First-principles data

compound	symmetry	method	remark	bulk modulus [GPa]
SrRh2InGe	P4/nmm	r2SCAN	-	109
Ti$_{4}$CoAg	P4/mmm	EAM (force field)	doubtful: it relaxed to a cell whose proportions differ from the given one's by over 8%	108
spinel CdSc$_{2}$Se$_{4}$	-	r2SCAN+rVV10	-	67
Rb$_{2}$O$_{2}$H$_{2}$SeCl$_{4}$	Cmc2$_{1}$	r2SCAN	-	15
HfTaNiSi3	Amm2	PBEsol	-	159
Mg$_{2}$NiPdGa$_{4}$	Amm2	r2SCAN	-	94
orthorhombic Ti2AuN	No. 63	r2SCAN	-	189
Mg$_{7}$Sn$_{2}$Bi$_{2}$	Cmmm	r2SCAN	-	35
ordered W$_{0.5}$Mo$_{2.5}$Al	P$\bar{4}$m2	EAM (force field)	-	228
Tb$_{5}$Au$_{2}$Sb	I4/mcm	r2SCAN	-	70
K$_{2}$CuBr$_{3}$	Pnma	r2SCAN+rVV10	-	21
Mg$_{6}$Rh$_{2}$Ir	P$\bar{3}$m1	r2SCAN	-	88